We ran r2SCAN+rVV10 on amorphous Si–C (10 at.% Si and 90 at.% C, ρ = 2.062 g/cm³) (remark: a learned potential made the glass) and found that its phonon contribution to the entropy at room temperature is 0.890 k_B per atom and its phonon zero-point energy is 149 meV per atom.